amorphous Hf58Y33Si9 oxynitride with 22% N by r2SCAN+rVV10 (remark: a learned potential made the glass) → harmonic cV at 500 K 0.365 J/(g K), harmonic cV at 600 K 0.377 J/(g K)
Al0.64Na0.26Si0.1O1.29 glass by r2SCAN+rVV10 (remark: a learned potential made the glass) → harmonic cV at 100 K 0.303 J/(g K), harmonic cV at 150 K 0.476 J/(g K), harmonic cV at 200 K 0.618 J/(g K), harmonic cV at 250 K 0.732 J/(g K), harmonic cV at 300 K 0.823 J/(g K), harmonic cV at 400 K 0.950 J/(g K)